Calculated properties

Crystal	Symmetry	Theory	Remark	Result
Cu5Sn4 (Cu → Pt substitution at 3 of 15 Cu sites)	-	r2SCAN meta-GGA	-	volume change on forming from the elements -6.58 %; heat of formation -0.1821 eV/atom; energy above competing phases 0.0150 eV/atom
O10Sc2Se2Te	P21/c, no. 14	r2SCAN meta-GGA	-	isochoric heat capacity (50 K) 54 J/(mol K); isochoric heat capacity (100 K) 129 J/(mol K); isochoric heat capacity (200 K) 225 J/(mol K); isochoric heat capacity (298 K) 278 J/(mol K); isochoric heat capacity (600 K) 340 J/(mol K); isochoric heat capacity (1000 K) 362 J/(mol K)
NbRu2Ta6	C2/m, no. 12	r2SCAN meta-GGA	-	energy above hull 43 meV/atom; cohesive energy 7.66 eV/atom; states at Fermi level 0.60 per eV per atom; unenhanced Sommerfeld coefficient 12.69 mJ/(mol K²); density 15.07 g/cm³; formation energy with spin-orbit coupling -0.252 eV/atom
DyGaHg	P63mc, no. 186	r²SCAN, harmonic	-	ratio of the lowest phonon gap's upper edge to its lower (1 if there is no gap) by r2SCAN 1.22; zero-point energy by r2SCAN 20.5 meV per atom; vibrational entropy at 298 K by r2SCAN 130.5 J/(mol K)
HfNTi2	Cmmm, no. 65	r²SCAN, harmonic, at constant volume	-	harmonic heat capacity at 298 K by r2SCAN 82.0 J/(mol K)
Nb5W	Cmmm, no. 65	PBEsol+DMFT	-	electronic heat capacity coefficient γ 19.038 mJ/(mol K²)
Fe2Mn10Y	C2221, no. 20	r2SCAN meta-GGA	-	energy above hull 71 meV/atom; cohesive energy 3.49 eV/atom; states at Fermi level 0.57 per eV per atom; unenhanced Sommerfeld coefficient 17.4 mJ/(mol K²); density 6.35 g/cm³
In4Ni3	C2/m, no. 12	PBEsol+DMFT	-	electronic heat capacity coefficient γ 10.521 mJ/(mol K²)
amorphous indium tin zinc zirconium oxide (In0.34Sn0.29Zn0.29Zr0.08O1.54)	-	r²SCAN+rVV10	a learned potential made the glass	vibrational entropy at 300 K 2.60 k_B per atom; zero-point energy 62.6 meV/atom
Sc2Ir4GaSi3	P-4m2	r2SCAN meta-GGA	-	energy above hull 73 meV/atom; cohesive energy 6.30 eV/atom; states at Fermi level 0.59 per eV per atom; unenhanced Sommerfeld coefficient 13.8 mJ/(mol K²); density 10.47 g/cm³; formation energy with spin-orbit coupling -0.949 eV/atom
Ag6SnZn6	Immm, no. 71	r2SCAN meta-GGA	-	energy above hull 43 meV/atom; cohesive energy 2.26 eV/atom; states at Fermi level 0.25 per eV per atom; unenhanced Sommerfeld coefficient 7.5 mJ/(mol K²); density 8.92 g/cm³; formation energy with spin-orbit coupling -0.002 eV/atom
AsPd5Y	P4/mmm, no. 123	a learned potential, harmonic, on a structure that the potential relaxed and DFT didn't	-	ratio of the lowest phonon gap's upper edge to its lower (1 if there is no gap) by a learned potential 1.05; zero-point energy by a learned potential 27.9 meV per atom; vibrational entropy at 298 K by a learned potential 245.7 J/(mol K)